DFT results

Boltzmann equation in PET-MAD, on a structure that the potential relaxed and DFT didn't predicts that the calcium hafnium platinum antimonide CaHfPt$_2$Sb$_2$ (P$\bar{4}$m2) (temperature: 300) has a fractional contribution of the wave-like channel to κ$_{ph}$ at T = 300 K from the BTE using a machine-learning potential (MLP) of 1.30 %, a Γ$_{4ph}$/Γ$_{total}$ of heat-carrying modes (300 K, BTE, ML potential) of 5.0 %, a phonon mean free path at 50% cumulative lattice thermal conductivity at 300 K (BTE, machine-learning potential) of 53.4 nm, a phonon thermal conductivity along a at 300 K from the BTE with MLIP force constants of 3.55 W/mK, a BTE-calculated LTC along the b axis at 300 K using a machine-learning force field (MLFF) of 3.55 W/mK and a lattice thermal conductivity κ$_L$ in the c direction at 300 K from the phonon BTE with a machine learning interatomic potential of 3.14 W/mK.

Boltzmann equation in PET-MAD, on a structure that the potential relaxed and DFT didn't predicts that HgInPS (P3m1) (temperature: 300) has a fractional contribution of the wave-like channel to κ$_{ph}$ at T = 300 K from the BTE using a machine-learning potential (MLP) of 1.47 %, a Γ$_{4ph}$/Γ$_{total}$ of heat-carrying modes (300 K, BTE, ML potential) of 32.9 %, a phonon mean free path at 50% cumulative lattice thermal conductivity at 300 K (BTE, machine-learning potential) of 14.8 nm, a phonon thermal conductivity along a at 300 K from the BTE with MLIP force constants of 3.25 W/mK, a BTE-calculated LTC along the b axis at 300 K using a machine-learning force field (MLFF) of 3.25 W/mK and a lattice thermal conductivity κ$_L$ in the c direction at 300 K from the phonon BTE with a machine learning interatomic potential of 2.03 W/mK.

Boltzmann equation in PET-MAD, on a structure that the potential relaxed and DFT didn't gives Na$_6$Cd$_9$TiSn$_2$O$_{18}$ (C2) (temperature: 300) a fractional contribution of the wave-like channel to κ$_{ph}$ at T = 300 K from the BTE using a machine-learning potential (MLP) of 33.82 %, a Γ$_{4ph}$/Γ$_{total}$ of heat-carrying modes (300 K, BTE, ML potential) of 6.4 %, a phonon mean free path at 50% cumulative lattice thermal conductivity at 300 K (BTE, machine-learning potential) of 11.3 nm, a phonon thermal conductivity along a at 300 K from the BTE with MLIP force constants of 2.03 W/mK, a BTE-calculated LTC along the b axis at 300 K using a machine-learning force field (MLFF) of 2.20 W/mK and a lattice thermal conductivity κ$_L$ in the c direction at 300 K from the phonon BTE with a machine learning interatomic potential of 1.32 W/mK.

Boltzmann equation in PET-MAD, on a structure that the potential relaxed and DFT didn't predicts that ThTe2 (P-3m1) (temperature: 300) has a fractional contribution of the wave-like channel to κ$_{ph}$ at T = 300 K from the BTE using a machine-learning potential (MLP) of 0.38 %, a Γ$_{4ph}$/Γ$_{total}$ of heat-carrying modes (300 K, BTE, ML potential) of 8.6 %, a phonon mean free path at 50% cumulative lattice thermal conductivity at 300 K (BTE, machine-learning potential) of 63.5 nm, a phonon thermal conductivity along a at 300 K from the BTE with MLIP force constants of 9.04 W/mK, a BTE-calculated LTC along the b axis at 300 K using a machine-learning force field (MLFF) of 9.04 W/mK and a lattice thermal conductivity κ$_L$ in the c direction at 300 K from the phonon BTE with a machine learning interatomic potential of 0.52 W/mK.

Boltzmann equation in PET-MAD, on a structure that the potential relaxed and DFT didn't gives ordered MgSe$_{0.5}$S$_{0.5}$ (R3m) (temperature: 300) a fractional contribution of the wave-like channel to κ$_{ph}$ at T = 300 K from the BTE using a machine-learning potential (MLP) of 0.54 %, a Γ$_{4ph}$/Γ$_{total}$ of heat-carrying modes (300 K, BTE, ML potential) of 10.4 %, a phonon mean free path at 50% cumulative lattice thermal conductivity at 300 K (BTE, machine-learning potential) of 83.0 nm, a phonon thermal conductivity along a at 300 K from the BTE with MLIP force constants of 24.10 W/mK, a BTE-calculated LTC along the b axis at 300 K using a machine-learning force field (MLFF) of 24.10 W/mK and a lattice thermal conductivity κ$_L$ in the c direction at 300 K from the phonon BTE with a machine learning interatomic potential of 16.35 W/mK.

Boltzmann equation in PET-MAD, on a structure that the potential relaxed and DFT didn't predicts that La2Se3O9 (P-1) (temperature: 300) has a fractional contribution of the wave-like channel to κ$_{ph}$ at T = 300 K from the BTE using a machine-learning potential (MLP) of 26.04 %, a Γ$_{4ph}$/Γ$_{total}$ of heat-carrying modes (300 K, BTE, ML potential) of 7.7 %, a phonon mean free path at 50% cumulative lattice thermal conductivity at 300 K (BTE, machine-learning potential) of 14.8 nm, a phonon thermal conductivity along a at 300 K from the BTE with MLIP force constants of 1.23 W/mK, a BTE-calculated LTC along the b axis at 300 K using a machine-learning force field (MLFF) of 1.37 W/mK and a lattice thermal conductivity κ$_L$ in the c direction at 300 K from the phonon BTE with a machine learning interatomic potential of 1.35 W/mK.